| compound | symmetry | system | theory | remark | result | lab value |
|---|---|---|---|---|---|---|
| Y2Pd3AuAl4 | P-4m2 | - | r²SCAN | - | colour CIELAB (L*) 83; colour CIELAB (a*) 3; colour CIELAB (b*) 17; colour CIELAB (C*) 18 | - |
| RuMn3La4Si4 | #115 | - | r²SCAN | - | magnetisation 0.086 T; spin polarisation at Fermi level 0.0 % | - |
| C16H11Cl3O5 | P-1 | - | r2SCAN+rVV10 | - | energy above hull 233 meV/atom; cohesive energy 5.11 eV/atom; density 1.73 g/cm³ | - |
| P63/mmc Ti2AlN(0001) on R-3c NaNO3(0001) | - | - | r2SCAN+rVV10 | this method failed a lab check: work of separation | work of separation 6.95 J/m² | - |
| monoclinic Mo8O23 | #13 | - | r2SCAN+U | - | energy above hull 0.0 meV/atom; density 4.24 g/cm³ | - |
| Au4In3Sn3 | Cm | - | r²SCAN | - | mean Bader basin volume (Au) 25.2 Å³; mean Bader basin volume (In) 21.6 Å³; mean Bader basin volume (Sn) 23.5 Å³ | - |
| ThGeO4 | I41/a | - | r²SCAN | - | density 7.99 g/cm³; energy above competing phases -8 meV/atom; cohesive energy 6.55 eV/atom | density 7.98 g/cm³ (scheelite (α), directly measured density) |
| AgAu6Ta | #12 | - | SevenNet-l3i5 (machine-learned potential) | - | lowest optical phonon at the zone centre (negative if imaginary) 45.44 cm⁻¹ | - |
| ThAu2Cd | Fm-3m | - | r²SCAN | - | net moment 0.00 μB per atom | - |
| K3SbS4 | Cmc21 | electrons | r2SCAN + SOC | - | Seebeck coefficient at 600 K (doping 1e+18 per cm³) -650 μV/K; Seebeck coefficient at 600 K (doping 1e+19 per cm³) -452 μV/K; Seebeck coefficient at 600 K (doping 1e+20 per cm³) -259 μV/K; Seebeck coefficient at 600 K (doping 1e+21 per cm³) -88 μV/K | - |
| Cr3N | #149 | - | HSE03 | - | density of states within about 0.4 eV of the Fermi level 0.732 states/eV per atom | - |
| MnZnCu2Te4 | #121 | - | r2SCAN+rVV10 | - | states at Fermi level with spin-orbit coupling 0.48 per eV per atom | - |
| Y6Ge2BiTe3 | #12 | - | r2SCAN+rVV10 | - | interband ε2 (0.5 eV) 0.56; interband ε2 (0.75 eV) 0.29; interband ε2 (1 eV) 1.0; interband ε2 (1.25 eV) 5.1; interband ε2 (1.5 eV) 10; interband ε2 (2 eV) 11 | - |
| TiCa2O4 | #62 | - | r²SCAN | - | energy of formation -3.39 eV per atom | - |
| AuInS | P21/c | - | r2SCAN + SOC | The undoped crystal's own electrons and holes change the coefficient by 10 μV/K or more up to 10¹⁸ per cm³ at 900 K, and the second set's often at heavier doping and lower temperature too. Those values hang on the gap, and on giving electrons and holes the same relaxation time. r2SCAN usually makes a gap too narrow. HSE06 gives these bands a gap of 1.37 eV | undoped Seebeck coefficient with scattering by density of states (600 K) 26 μV/K; undoped Seebeck coefficient with scattering by density of states (900 K) -180 μV/K | - |
| titanite-type CaGe2O5 | #15 | at 4 GPa | HSE | - | theoretical band gap 4.85 eV | - |
| Tl2201 (Tl2Ba2CuO6) | #64 | - | r²SCAN | - | sizes of spin moments (with spin-orbit coupling, Cu) 0.44 μB | - |
| PuPa2Rb2Se6 | #12 | - | r2SCAN+rVV10 | - | spin polarisation of current 100 % | - |
| In2ZnMg3 | #123 | - | r²SCAN | - | nearest neighbours (Mg–Zn) 2.85 Å; nearest neighbours (In–In) 3.16 Å; nearest neighbours (Mg–Mg) 3.16 Å | - |
| YBaSb | #129 | - | SOGGA | - | energy of formation -0.82 eV per atom | - |
| Cs2TlScF6 | Fm-3m | - | r²SCAN | - | mean Bader basin volume (Cs) 36.1 Å³; mean Bader basin volume (Tl) 27.0 Å³; mean Bader basin volume (Sc) 8.0 Å³; mean Bader basin volume (F) 16.4 Å³ | - |
| AlCa3As3 | #62 | conduction electrons | HSE06 + SOC | - | Seebeck coefficient at 300 K (doping 1e+18 per cm³) -410 μV/K; Seebeck coefficient at 300 K (doping 1e+19 per cm³) -218 μV/K; Seebeck coefficient at 300 K (doping 1e+20 per cm³) -71 μV/K | - |
| NbRh3 | Pm-3m | -2% biaxial strain in the (111) plane | PET-OMat-S (machine-learned potential) | - | lowest optical phonon at the zone centre (negative if imaginary) 143.2 cm⁻¹ | - |
| C24H40FeN2O4 | P-1 | - | r2SCAN + SOC | - | valence spin splitting 0.00 meV; valence spin splitting coefficient α 0.00 eV Å; conduction spin splitting 0.00 meV; conduction spin splitting coefficient α 0.00 eV Å | - |